Computed values

## NiPtS2Br2 [P-3m1]
r2SCAN+rVV10 results
remark: the magnetic order is undecided
magnetic moment: 0.67 μB/formula unit